[r2SCAN + SOC] SeO2 in P42/mbc, holes: Seebeck coefficient at 600 K (doping 1e+18 per cm³) = 718 μV/K, Seebeck coefficient at 600 K (doping 1e+19 per cm³) = 520 μV/K, Seebeck coefficient at 600 K (doping 1e+20 per cm³) = 324 μV/K, Seebeck coefficient at 600 K (doping 1e+21 per cm³) = 144 μV/K
[DFT (r2SCAN)] bromapatite (Ca5(PO4)3Br): field gradient Vzz (P) = 0.99 ×10²¹ V/m², field gradient's asymmetry (P) = 0.76, field gradient Vzz (Br) = -0.46 ×10²¹ V/m², field gradient's asymmetry (Br) = 0.00, quadrupole coupling size (Br) = 3.45 MHz, highest NQR line (Br) = 1.73 MHz
[r2SCAN+rVV10 with HSE06 band edges] antifluorite Rh2P(110)/chalcopyrite MgGeP2(110) contact (remark: this method failed a lab check: a barrier's change between two metals on one substrate): electron barrier = 0.87 eV, hole barrier = 1.21 eV
[DFT (r2SCAN)] Cu1 S2 Sc1 in P3m1, No. 156: vibrational free energy (50 K) = 39 meV/atom, vibrational free energy (100 K) = 36 meV/atom, vibrational free energy (200 K) = 21 meV/atom, vibrational free energy (298 K) = -5 meV/atom, vibrational free energy (600 K) = -123 meV/atom, vibrational free energy (1000 K) = -340 meV/atom